Computed values

DFT (r2SCAN) run on PtInS (Pmn21, #31) finished: mean Pt Bader volume = 21.1 Å3, mean In Bader volume = 18.9 Å3, mean S Bader volume = 20.2 Å3
DFT (r2SCAN) run on Mo4Cr2Al3C3 (C2/c, #15) finished: mean Mo Bader volume = 15.6 Å3, mean Cr Bader volume = 11.2 Å3, mean Al Bader volume = 13.4 Å3, mean C Bader volume = 9.3 Å3